Task: estimate the r2SCAN result for CuRh2O4 (space group I41/amd).
Answer: molar heat capacity at constant volume at 50 K 19.6 J/(mol K), molar heat capacity at constant volume at 100 K 50.4 J/(mol K), molar heat capacity at constant volume at 200 K 102.9 J/(mol K), molar heat capacity at constant volume at 298 K 133.0 J/(mol K), molar heat capacity at constant volume at 600 K 162.4 J/(mol K) and molar heat capacity at constant volume at 1000 K 170.1 J/(mol K)